Computed values

Calculations on Pd3Au3Al2 (R-3m) with MACE-MPA-0 (machine-learned potential) yield a volume of the unit cell (hexagonal axes, Z = 3) of 403.2 Å³.

With PET-OMAD-S (machine-learned potential), we obtain for Al5P4As (I-4, no. 82) a volume of the unit cell of 418.2 Å³, a number of atoms in the cell of 20 and a volume per atom of 20.91 Å³.

Calculations on Mn3PbBa3O10 (Cmc21, no. 36) with DFT-r2SCAN yield a volume of the unit cell of 943.8 Å³ and a number of atoms in the cell of 68.

Calculations on Al3PdIr2Zr3 (P-62m, no. 189) with DFT-HSE06 yield a volume of the unit cell (Z = 1) of 155.5 Å³.